According to DFT (r2SCAN), Ca2MgNi4As3 (space group P-4m2) has a Ca 3d contribution to N(EF) in states per eV per Ca atom of 0.31, a Ni 3d contribution to N(EF) in states per eV per Ni atom of 0.73, an As 4s contribution to N(EF) in states per eV per As atom of 0.032 and an As 4p contribution to N(EF) in states per eV per As atom of 0.42.
According to DFT (r2SCAN), tetragonal Sc5Ir4Cu (space group P4/mmm) has a Sc 3d contribution to N(EF) in states per eV per Sc atom of 0.26, an Ir 5d contribution to N(EF) in states per eV per Ir atom of 0.13 and a Cu 3d contribution to N(EF) in states per eV per Cu atom of 0.11.
According to r2SCAN+U, orthorhombic Ba3AcMn2O8 (space group Amm2) has a Ba 5d contribution to N(EF) in states per eV per Ba atom of 0.002, a Mn 3d contribution to N(EF) in states per eV per Mn atom of 0.13, an Ac 6d contribution to N(EF) in states per eV per Ac atom of 0.003, an Ac 5f contribution to N(EF) in states per eV per Ac atom of 0.001 and an O 2p contribution to N(EF) in states per eV per O atom of 0.030.
According to r2SCAN+rVV10, Rb2Pd2NpSe4 (space group C2/m) has a Pd 4d contribution to N(EF) in states per eV per Pd atom of 0.73, a Np 6d contribution to N(EF) in states per eV per Np atom of 0.060, a Np 5f contribution to N(EF) in states per eV per Np atom of 0.40 and a Se 4p contribution to N(EF) in states per eV per Se atom of 0.39.
At the r2SCAN+rVV10 level, Mn2GeTe4 (space group Pnma) shows a Mn 3d contribution to N(EF) in states per eV per Mn atom of 0.067, a Ge 4s contribution to N(EF) in states per eV per Ge atom of 0.073, a Ge 4p contribution to N(EF) in states per eV per Ge atom of 0.011, a Te 5s contribution to N(EF) in states per eV per Te atom of 0.002 and a Te 5p contribution to N(EF) in states per eV per Te atom of 0.12.
According to DFT (r2SCAN), NbNi5Pt6 (space group Cmmm) has a Nb 4d contribution to N(EF) in states per eV per Nb atom of 0.34, a Ni 3d contribution to N(EF) in states per eV per Ni atom of 1.12 and a Pt 5d contribution to N(EF) in states per eV per Pt atom of 0.47.
At the DFT (r2SCAN) level, GdCu4Al8 (space group I4/mmm) shows a Gd 5d contribution to N(EF) in states per eV per Gd atom of 0.56, a Gd 4f contribution to N(EF) in states per eV per Gd atom of 0.049, a Cu 3d contribution to N(EF) in states per eV per Cu atom of 0.068 and an Al 3p contribution to N(EF) in states per eV per Al atom of 0.18.
According to DFT (r2SCAN), Sr2Mn12P7 (space group P-6) has a Sr 4d contribution to N(EF) in states per eV per Sr atom of 0.39, a Mn 3d contribution to N(EF) in states per eV per Mn atom of 0.66 and a P 3p contribution to N(EF) in states per eV per P atom of 0.085.
At the r2SCAN+rVV10 level, rhombohedral Tl3UPu3Te8 (space group R-3m) shows a Te 5s contribution to N(EF) in states per eV per Te atom of 0.002 and a Te 5p contribution to N(EF) in states per eV per Te atom of 0.073.
At the DFT (r2SCAN) level, monoclinic La4Co2Ag5 (space group P2/m) shows a La 5d contribution to N(EF) in states per eV per La atom of 0.97, a La 4f contribution to N(EF) in states per eV per La atom of 0.099, a Co 3d contribution to N(EF) in states per eV per Co atom of 0.82 and an Ag 4d contribution to N(EF) in states per eV per Ag atom of 0.038.
At the DFT (r2SCAN) level, Mg6AlSn (space group P4/mmm) shows an Al 3p contribution to N(EF) in states per eV per Al atom of 0.71, a Sn 5s contribution to N(EF) in states per eV per Sn atom of 0.036 and a Sn 5p contribution to N(EF) in states per eV per Sn atom of 0.46.
At the DFT (r2SCAN) level, tetragonal RuRh4 (space group I4/m) shows a Ru 4d contribution to N(EF) in states per eV per Ru atom of 1.26 and a Rh 4d contribution to N(EF) in states per eV per Rh atom of 1.14.